DFT results

Calculations on Ga₂In₂Sn₃ (No. 2) with PBEsol yield a density of electronic states g(E) within roughly 0.2 eV on either side of the Fermi level of 0.452 states/eV per atom.
With MS1, we obtain for Ru2CuNi (P4mm) (on the lattice of Ru2PtNi) a density of electronic states g(E) within roughly 0.2 eV on either side of the Fermi level of 1.121 states/eV per atom and a mean carrier speed at the Fermi energy of 3.371 10⁵ m/s.
With HSE06, we obtain for PtB (R-3m) a density of electronic states g(E) within roughly 0.2 eV on either side of the Fermi level of 0.125 states/eV per atom.
With HSE06, we obtain for PdPtSi (No. 216) a density of electronic states g(E) within roughly 0.2 eV on either side of the Fermi level of 0.379 states/eV per atom and a mean carrier speed at the Fermi energy of 7.505 10⁵ m/s.
Calculations on Ag₂SrY (No. 123) (in the SrCaAg₂ lattice) with TPSS (remark: doubtful: the average over energy may be far from the value at the Fermi level itself, and can even change the other way) yield a density of electronic states g(E) within roughly 0.2 eV on either side of the Fermi level of 0.866 states/eV per atom.
Calculations on AgLaNiSi₂(100) (No. 129) (film 4.2 angstroms in thickness) with HISS (remark: doubtful) yield a density of electronic states g(E) within roughly 0.2 eV on either side of the Fermi level of 0.326 states/eV per atom.
With rSCAN, we obtain for AuCaSi (No. 187) (in the SrAuSi lattice) a density of electronic states g(E) within roughly 0.2 eV on either side of the Fermi level of 0.424 states/eV per atom and a mean carrier speed at the Fermi energy of 7.112 10⁵ m/s.
Calculations on potarite (HgPd) (shear strain of +3% between the [100] and [001] directions) with PBEsol yield a density of electronic states g(E) within roughly 0.2 eV on either side of the Fermi level of 0.267 states/eV per atom, a mean carrier speed at the Fermi energy of 9.980 10⁵ m/s, a strain energy per atom of 3.754 meV/atom and a τ of 2.216 GPa.
With AM05, we obtain for AgCu₂Mg₃ (No. 164) a density of electronic states g(E) within roughly 0.2 eV on either side of the Fermi level of 0.304 states/eV per atom.
With LDA, we obtain for Hf₂NbS₃Te₃ (No. 156) ((0001) in-plane biaxial strain of -3%, no out-of-plane cell relaxation) a density of electronic states g(E) within roughly 0.2 eV on either side of the Fermi level of 0.517 states/eV per atom.
Calculations on RuNb3C2N2 (P3m1) with PBEsol yield a density of electronic states g(E) within roughly 0.2 eV on either side of the Fermi level of 0.436 states/eV per atom.
Calculations on Al₃Co₃Nb₂ (No. 99) (ε_[110] = +1.5%, uniaxial) with r2SCAN yield a density of electronic states g(E) within roughly 0.2 eV on either side of the Fermi level of 0.673 states/eV per atom, a strain energy per atom of 2.412 meV/atom and a stress along the uniaxial loading direction (positive for tension) of 3.952 GPa.
With HSEsol, we obtain for YPt2Al (R-3m) a density of electronic states g(E) within roughly 0.2 eV on either side of the Fermi level of 0.432 states/eV per atom and a mean carrier speed at the Fermi energy of 6.664 10⁵ m/s.
Calculations on NbNi5 (Cmmm) with HISS yield a density of electronic states g(E) within roughly 0.2 eV on either side of the Fermi level of 0.410 states/eV per atom.
Calculations on Al3Mo2Cu (P4/mmm) (on the lattice of Ti3Mo2Cu) with PBEsol+SOC yield a density of electronic states g(E) within roughly 0.2 eV on either side of the Fermi level of 0.859 states/eV per atom.
Calculations on L12 Pd₃Pt (biaxially strained by -2% in the (001) plane) with HSE06 yield a density of electronic states g(E) within roughly 0.2 eV on either side of the Fermi level of 1.288 states/eV per atom, a strain energy per atom of 2.603 meV/atom and a direction-averaged in-plane stress σip (positive for tension) of -1.609 GPa.
Calculations on Ag₄Nb (No. 87) with PBEsol yield a density of electronic states g(E) within roughly 0.2 eV on either side of the Fermi level of 0.977 states/eV per atom, a VRH shear modulus G of 37.62 GPa, a polycrystalline Young's modulus (Hill) of 103.7 GPa, an elastic tensor component C11 of 179.5 GPa, an elastic tensor component C12 of 118.6 GPa and an elastic tensor component C13 of 127.8 GPa.
With OFR2, we obtain for MoPd₃Si₅ (No. 156) a density of electronic states g(E) within roughly 0.2 eV on either side of the Fermi level of 0.465 states/eV per atom.
With SG4, we obtain for Al₂Ni₄YZr (No. 187) (in the ScZrNi₄Al₂ lattice) a density of electronic states g(E) within roughly 0.2 eV on either side of the Fermi level of 0.708 states/eV per atom.
With vdW-DF2, we obtain for TiSe3 (Cmcm) (-2.4% biaxial strain in the (010) plane) a density of electronic states g(E) within roughly 0.2 eV on either side of the Fermi level of 0.184 states/eV per atom.
With HISS, we obtain for Ca₂NiRhZn (No. 44) a density of electronic states g(E) within roughly 0.2 eV on either side of the Fermi level of 0.300 states/eV per atom, a VRH shear modulus G of 31.93 GPa, a polycrystalline Young's modulus (Hill) of 82.75 GPa, a Poisson's ratio νH in the Hill approximation of 0.296, a polycrystalline longitudinal elastic wave velocity vl of 4.619 km s⁻¹ and a vt (polycrystal) of 2.487 km s⁻¹.
With r2SCAN, we obtain for Ge₄LaNi₂Y(110) (No. 38) (film 4.4 angstroms in thickness) a density of electronic states g(E) within roughly 0.2 eV on either side of the Fermi level of 0.566 states/eV per atom.
With HSE06, we obtain for BaPdSi₂Sn (No. 107) (shear strain of +1.5% between the [001] and [110] directions) a density of electronic states g(E) within roughly 0.2 eV on either side of the Fermi level of 0.308 states/eV per atom, a strain energy per atom of 0.756 meV/atom and a τ of 0.712 GPa.
With HSE06, we obtain for Fe2NiSn3 (Cmmm) a density of electronic states g(E) within roughly 0.2 eV on either side of the Fermi level of 0.338 states/eV per atom, a spin polarization ratio near the Fermi energy of -1.12 % and a maximum spin magnetic moment on a single atom of 2.982 μB.